InCuBa (Pnma, No. 62) by r2SCAN meta-GGA → formation energy per atom -0.3 eV/atom
Bi4Y4Gd3La (C2/m, No. 12) by HSE06 hybrid DFT → formation energy per atom -0.8 eV/atom